DFT results

Compound; Space group; System; experiment; Method; Remark; Result
Mo2Fe3B2; Cmmm, no. 65; -; -; r2SCAN; -; "principal component of the electric field gradient at the molybdenum site -2.82 ×10²¹ V/m²; (V_xx − V_yy)/V_zz at the Mo site 0.15; Mo NQCC (absolute value) 1.50 MHz; maximum molybdenum nuclear quadrupole resonance (NQR) frequency 0.449 MHz; principal component of the electric field gradient at the boron site -0.25 ×10²¹ V/m²; (V_xx − V_yy)/V_zz at the B site 0.44"
Y2MnS4; Fd-3m, no. 227; -; Y2MnS4 (orthorhombic, Cmcm): density 3.94 g/cm³; r2SCAN; -; "energy above the ground-state hull 21 meV per atom; E_coh 5.35 eV/atom; theoretical density 3.52 g/cm^3"
FeCm2SbO7; Imma, no. 74; -; -; r2SCAN+U; -; volume 12.9 Å^3/atom
BaMg3Rh; Pm-3m, no. 221; -; -; r2SCAN; -; "real part of the relative permittivity at 633 nm 5.9; imaginary relative permittivity (2nk) at 633 nm 12"
Mg2Ga2S3Te2; P-3m1, no. 164; -; -; r2SCAN+D3(BJ); -; theoretical minimum vertical band gap 2.334 eV
RbLiErCl5; C2/c; -; -; r2SCAN+rVV10; -; "n-type DOS effective mass 2.6 m₀; N_C (300 K) 1.1e+20 cm⁻³; energy offset of the second conduction band from the first 0.12 eV; hole mass 7.0 m₀; valence-band density-of-states effective mass 8.4 m₀; hole effective density of states (Nv) at 300 K 6.1e+20 cm⁻³"
BaCuAl; Pnma, no. 62; -; -; r2SCAN; -; "width of the photon-energy range with hyperbolic dispersion 0.00 eV; mean interband ε″ (800–2500 nm) 36"
LiTl2GaI4; P2/m; -; -; r2SCAN+rVV10 shifted to the HSE06 gap; -; "long-wavelength refractive index 2.46; electronic contribution to the dielectric constant 6.05; n(589 nm) 2.73; optical anisotropy Δn in the long-wavelength limit 0.074; birefringence Δn at 589 nm 0.063; direct absorption onset at α = 1 μm⁻¹ 2.27 eV"
Pt12GaSn3; P4/mmm, no. 123; -; -; r2SCAN; -; N(E_F) including spin-orbit coupling 0.43 per eV per atom
MgTiPt2; P4/mmm; -; -; r2SCAN; -; "Ti NQCC (absolute value) 0.580 MHz; maximum titanium nuclear quadrupole resonance (NQR) frequency 0.124 MHz"
CaPd3P2; C2/m, no. 12; -; -; r2SCAN; -; elastic constant C46 11.6 GPa
Y2PdZn3; Pmm2, no. 25; -; -; r2SCAN; -; resistivity–mean free path product along the worst axis 15.1 ×10⁻¹⁶ Ω m²
ScZrCu; I4mm, no. 107; -; -; r2SCAN; -; "net magnetization 0.12 T; Fermi-level spin polarization -35 %"
amorphous-SiO2/mostly crystalline HfO2 interface with an oxide layer of Yb and Ta in a 75:25 ratio; -; -; -; r2SCAN; a learned potential made the glass; "threshold voltage shift 0.003 V; thickness added by the inserted layer 2.681 Å; energy per cation relative to the crystalline oxide 0.156 eV"
SnTe; Pnma, no. 62; Sb substitutional on Te; -; HSE06; -; "(−1/0) CTL above the VBM 0.00 eV; (−1/0) CTL below the CBM 0.47 eV"
Cu3AsS4; P-43m, no. 215; neutral As-on-S antisite, 32-atom cell, from the pure elements; -; PBEsol; -; energy of formation 1.05 eV
rutile PtO2; P42/mnm; -; PtO2 (P-3m1): density 10.2 g/cm³; r2SCAN; -; "theoretical density 11.54 g/cm^3; E_coh 4.37 eV/atom; DOS at E_F 0.274 per eV per atom"
Ca3Al2; C2/c, no. 15; -; -; r2SCAN; -; elastic constant C46 2.5 GPa
Sm(SeO3)Cl; Pnma, no. 62; Hf substitutional on Sm, in equilibrium with the phases into which the crystal would decompose; -; r2SCAN with HSE06 band edges; further charges may be stable; "formation energy at the VBM for charge state 0 2.74 eV; formation energy at the VBM for charge state -1 6.61 eV"
Ag2TeO4; Fddd; -; -; r2SCAN; -; "avg. Bader charge (Ag) 0.73 e; avg. Bader charge (Te) 3.07 e; avg. Bader charge (O) -1.13 e"
Mg2PtGe; P21/m; -; -; r2SCAN; -; elastic constant C46 12.1 GPa
amorphous Te-Ge-Sb (27 at.% Ge and 18 at.% Sb, balance Te); -; -; -; r2SCAN+rVV10; a learned potential made the glass; "harmonic vibrational heat capacity per unit mass at 100 K 0.182 J g⁻¹ K⁻¹; harmonic vibrational heat capacity per unit mass at 150 K 0.202 J g⁻¹ K⁻¹; harmonic vibrational heat capacity per unit mass at 200 K 0.211 J g⁻¹ K⁻¹; harmonic vibrational heat capacity per unit mass at 250 K 0.215 J g⁻¹ K⁻¹; harmonic vibrational heat capacity per unit mass at 300 K 0.218 J g⁻¹ K⁻¹; harmonic vibrational heat capacity per unit mass at 400 K 0.220 J g⁻¹ K⁻¹"
NiPd9Pt2; P4/mmm; -; -; r2SCAN; -; "minimum nickel–palladium bond distance d_min 2.69 Å; nearest-neighbour spacing d(Pd–Pd) 2.69 Å; minimum palladium–platinum bond distance d_min 2.75 Å"
Cu2MnCr3O8; R-3m, no. 166; -; -; r2SCAN+U; -; "avg. Bader charge (Cu) 0.98 e; avg. Bader charge (Mn) 1.96 e; avg. Bader charge (Cr) 1.86 e; avg. Bader charge (O) -1.19 e"